DFT results

- CsCu3S2(10-13) slab (P-3m1), top layer a half layer of CsCu2, then S, from the bulk band edges: DFT-HSE06 surface IP 5.2 eV
- LaAc3Cr4O12 (Pm): r2SCAN+U hull distance 4 meV atom⁻¹, density ρ 8.33 g/cm3, energy of formation including the spin-orbit interaction -3.189 eV atom⁻¹
- H4N2SO2 (Fdd2): r2SCAN+rVV10 shortest N–H distance 1.02 Å, shortest O–S distance 1.44 Å
- Ta5W (P2/m): EAM (force field) volume 18 A^3/atom
- BeCu3S4 (P-43m): DFT-r2SCAN calculated VBM–CBM gap 0.0 eV
- YCoRh2B (P4/mmm): DFT-r2SCAN electronic DOS at the Fermi energy 0.31 per eV per atom
- AgSeH (Aem2): r2SCAN+rVV10 hull distance 41 meV atom⁻¹, cohesive energy 2.77 eV atom⁻¹, density ρ 5.20 g/cm3
- La8PtTa6MoO32(100) slab (P1): DFT-r2SCAN (remark: may be polar) surface formation energy 1.1 J m⁻²
- TaMoWReSe8 (Pmm2): HSE06+D3(BJ) enthalpy of mixing ΔH_mix from the Pmm2 end members TaMo2ReSe8 and TaW2ReSe8 4.013 meV atom⁻¹
- MnPd12Au3 (P4/mmm): DFT-r2SCAN average atomic basin volume of manganese from Bader analysis 10.8 Å³, average atomic basin volume of palladium from Bader analysis 15.3 Å³, average atomic basin volume of gold from Bader analysis 17.2 Å³
- InCrO3 (R-3): r2SCAN+U (remark: the magnetic order is undecided) net spin moment 0.6 Bohr magnetons per atom
- Y12Mn5C15 (P-62m): DFT-r2SCAN B_0 118 GPa
- Mo2Mn3Si (R-3m): DFT-r2SCAN ρ × λ (worst axis) 23.4 ×10⁻¹⁶ Ω m²
- WZ indium(III) phosphide: r2SCAN+rVV10 rigidity modulus 33 GPa, Young's modulus E 86 GPa [experimental value: InP (F-43m): shear modulus 33 GPa, Young's modulus 89 GPa]
- Sr2PtScO6 (Fm-3m): DFT-r2SCAN spectral reflectance R(λ) at 450 nm 13 %, spectral reflectance R(λ) at 550 nm 12 %, spectral reflectance R(λ) at 633 nm 12 %, spectral reflectance R(λ) at 650 nm 12 %
- RbCsY2Se4 (P-6m2): DFT-PBEsol (remark: without LO-TO splitting) highest optical phonon frequency at Γ 225 1/cm
- Mn2FeSnO6 (P1): r2SCAN + SOC anisotropy constant K 0.64 MJ/m³, MCA energy 0.15 meV per magnetic atom, μ₀H_a 3.8 T, magnetic hardness parameter κ 2.14, upper bound on (BH)_max 35 kJ/m³, spin-only saturation magnetization μ₀M_s 0.42 T
- Y3In5 (Cmmm): DFT-r2SCAN width of the photon-energy range with hyperbolic dispersion 0.00 eV, interband ε_2 averaged over 800–2500 nm 43
- PtSi on Si(110), with segregated Hf: r2SCAN with HSE06 band edges (remark: this method failed its lab check) barrier height Φ_Bn 0.48 eV, barrier height Φ_Bp 0.64 eV
- PrMgRh (Pnma): r2SCAN+rVV10 B_0 79 GPa
- Li5Cd4 (P-3m1): DFT-PBEsol volume 18 A^3/atom
- Mg4Ir8Al3Si (Pm-3m): DFT-r2SCAN density ρ 13.18 g/cm3, average nearest-neighbor distance 2.597 Å, a-axis lattice constant 6.035 Å, Ir-site bond length averaged over the 14 nearest neighbours 2.787 Å
- Ca2Pd3Ge2 (C2/m): DFT-r2SCAN CIELAB lightness L* 75, redness (a*) 3, b* coordinate in CIELAB colour space 6, chroma (C*_ab) 7
- Er2Mn12P7 (P-6): DFT-r2SCAN mean net atomic charge of Er from Bader analysis 1.61 e, mean net atomic charge of Mn from Bader analysis 0.57 e, mean net atomic charge of P from Bader analysis -1.45 e